- CsY3F10 (Fm-3m), (111) facet: r2SCAN+rVV10 semilocal ionisation potential IP = E_vac − E_V 8.83 eV, surface electron affinity (semilocal DFT) 0.99 eV
- SnIrSe (Pbca), (001) facet, against: InP: r2SCAN+rVV10 (remark: about 0.6 eV less on a face of like energy) semilocal ionisation potential IP = E_vac − E_V 5.39 eV, surface electron affinity (semilocal DFT) 4.54 eV
- GaAlN2 (Pna21), (100) surface: DFT-r2SCAN semilocal ionisation potential IP = E_vac − E_V 6.16 eV, surface electron affinity (semilocal DFT) 2.56 eV